First-principles data

Task: estimate the vdW-DF3-opt2 result for antifluorite Na2Se (Fm-3m).
Answer: enthalpy of formation -1.08 eV per atom
In the lab, it shows a formation enthalpy of -337.7 kJ/mol (298.15 K).

Task: estimate the DFT-r2SCAN result for La2GaSn2Ge (P-6m2).
Answer: enthalpy of formation -0.67 eV per atom

Q: What does r²SCAN+rVV10 give for C14H8O3 (C2/c)?
A: The enthalpy of formation is -0.22 eV per atom.

Task: estimate the MACE-MPA-0 (machine-learned potential) result for NbRh2Zn (Fm-3m).
Answer: enthalpy of formation -0.48 eV per atom

Q: What does r²SCAN+rVV10 give for RbPuVS4 (P21/m)?
A: The enthalpy of formation is -1.55 eV per atom.

Task: estimate the r²SCAN+rVV10 result for K3NdSm2Te6 (C2/m).
Answer: enthalpy of formation -1.67 eV per atom

Q: What does DFT-r2SCAN give for CaCuSi (Imm2)?
A: The enthalpy of formation is -0.43 eV per atom.

Task: estimate the revTPSS result for HfV3O8 (C2/m) (remark: doubtful: it includes the strain energy of another functional's geometry).
Answer: enthalpy of formation -2.55 eV per atom